Computed values

Within DFT (r2SCAN), Na3B4C32 (P2/m) is found to have a unit cell volume (39 atoms) of 453.2 Å³. Within PET-OMat-S (machine-learned potential), ScP (P63/mmc) is found to have a unit cell volume of 77.69 Å³ and a number of atoms in the cell of 4. GaBN2 (P3m1) was studied in DFT-PBEsol, where its volume of the unit cell equals 34.21 Å³ and its number of formula units Z equals 1. Within PET-OMAD-S (machine-learned potential), thortveitite-type Sc2Si2O7 is found to have a unit cell volume (22 atoms) of 252.5 Å³ and a volume per atom of 11.48 Å³. Within DFT-PBEsol, Ti2Ni7 (Fmmm) is found to have a unit cell volume (36 atoms) of 413.5 Å³. Hf4Ta3MoNb4 (I4mm) was studied in DFT-PBEsol, where its volume of the unit cell equals 445.5 Å³, its number of formula units Z equals 2 and its volume per atom equals 18.56 Å³. Y5Si4 (Pnma) was studied in DFT (r2SCAN), where its cell volume equals 850.7 Å³ and its number of formula units Z equals 4. GaAl2BN4 (I-4) was studied in DFT (LDA), where its cell volume V equals 148.5 Å³ and its number of atoms in the cell equals 16. Within DFT (r2SCAN), Ce2TiO6 (Ccce) is found to have a unit cell volume of 451.8 Å³ and a number of formula units Z of 4. Within PET-OMat-S (machine-learned potential), Ti2CN (P-3m1) is found to have a unit cell volume (Z = 3) of 119.0 Å³. Within DFT (r2SCAN), WMn3B4 (Pm) is found to have a unit-cell volume of 72.48 Å³ and a number of formula units Z of 1. Within DFT-PBE, InGa2Al2As5 (Imm2) is found to have a unit-cell volume (20 atoms) of 494.7 Å³.